formula  space group  system  theory  Sommerfeld coefficient γ [mJ/(mol K²)]
ZrTiGe  P-62m  at 10 GPa  PBEsol+DMFT  4.728
IrCoAl₂  P4/mmm  (001) biaxial strain, ε∥ = +3%, ε⊥ = 0  PBEsol+DMFT  7.328